1. tetragonal Sr₂Nb₅O₉ in P4/mmm: r2SCAN+rVV10 middle principal plasma frequency normalised by the highest 1, integrated solar absorptance A_sol of an optically flat surface 61 %, T_vis (daylight, 10 nm thick film) 50 %, plasmonic FOM (−Re ε/Im ε) at 633 nm 0.00, power reflection coefficient at 633 nm 31 %, polarization-dependent reflectance difference (633 nm) 13 points
2. HfAs2 in Pnma: DFT (r2SCAN) middle principal plasma frequency normalised by the highest 0.93, integrated solar absorptance A_sol of an optically flat surface 48 %, T_vis (daylight, 10 nm thick film) 20 %, plasmonic FOM (−Re ε/Im ε) at 633 nm 0.00, power reflection coefficient at 633 nm 50 %, polarization-dependent reflectance difference (633 nm) 3 points
3. orthorhombic ThAsTe₂ in Cmcm: r2SCAN+rVV10 middle principal plasma frequency normalised by the highest 0.98, integrated solar absorptance A_sol of an optically flat surface 43 %, T_vis (daylight, 10 nm thick film) 47 %, plasmonic FOM (−Re ε/Im ε) at 1064 nm 1.97, power reflection coefficient at 1064 nm 68 %, polarization-dependent reflectance difference (1064 nm) 65 points
4. NiV11O18 in P1: DFT (r2SCAN) middle principal plasma frequency normalised by the highest 0.80, integrated solar absorptance A_sol of an optically flat surface 72 %, T_vis (daylight, 10 nm thick film) 79 %, plasmonic FOM (−Re ε/Im ε) at 633 nm 0.00, power reflection coefficient at 633 nm 13 %, polarization-dependent reflectance difference (633 nm) 5 points